Calculated properties

Crystal & Space group & Method & Remark & Dissociative chemisorption energy of NH3 with fragments on neighbouring sites at the r²SCAN level [eV] \\
\hline
orthorhombic La4AuGe3(001) & Pmm2, no. 25 & r²SCAN & on the first side of (001), N next to La, H to Au & -1.41 \\